DFT results

Compound; Space group; Method; Debye temperature from elastic wave velocities [K]
ordered InAs0.2Sb0.8; Imm2, No. 44; PET-OMAD-S+D3(BJ) (machine-learned potential); 198.9
CuSnSbTe; R3m, No. 160; PBEsol; 197.2